DFT results

crystal, space group, method, remark, calculated onset above band gap [eV], onset of direct absorption at 10 per μm [eV], direct absorption at 589 nm [per μm], efficiency of an ideal solar cell 0.5 μm thick by direct absorption [%]
MnRbICl6, "Cm, monoclinic", r2SCAN+U+rVV10 shifted to the HSE06 gap, -, 0.00, 1.37, 15, 32.8
AlGa2BiS6, "C2/c, monoclinic", r2SCAN shifted to the HSE06 gap + spin-orbit coupling, -, 0.14, 2.49, 1.5, 19.6
Hg3Sb2Br2, P-1, r2SCAN+rVV10 shifted to the HSE06 gap, -, 0.84, 1.44, 36, 5.2
Au2CeRb2Se4, "C2/m, monoclinic", r2SCAN+rVV10 shifted to the HSE06 gap, -, 0.16, 1.68, 15, 24.1
Ge2VI6, "C2/m, monoclinic", r2SCAN+U+rVV10 shifted to the HSE06 gap, -, 0.22, 3.21, 0.00, 7.8
ErSmLi2Se4, "P2/m, monoclinic", r2SCAN shifted to the HSE06 gap, 4f levels left out, 1.06, 3.42, 0.00, 3.1
CuCd3Cl8, C2/m, r2SCAN+rVV10 shifted to the HSE06 gap, -, 0.57, 3.34, 0.00, 4.1
Cr2LiK3Cl9, "P-3m1, trigonal", r2SCAN+U shifted to the HSE06 gap, -, 0.03, 0.69, 1.8, 15.6
Sr2PoO4, "Pbam, orthorhombic", r2SCAN shifted to the HSE06 gap + spin-orbit coupling, -, 0.69, 3.48, 0.00, 8.1
Al2GeS4, "C2/m, monoclinic", r2SCAN shifted to the HSE06 gap, -, 1.21, 2.39, 0.25, 6.6
Cs3LaBi2Se6, C2/m, r2SCAN+rVV10 shifted to the HSE06 gap, -, 0.35, 3.03, 0.00, 5.5
Ac4O4Se3, "Amm2, orthorhombic", r2SCAN shifted to the HSE06 gap, -, 0.04, 2.41, 0.00, 15.5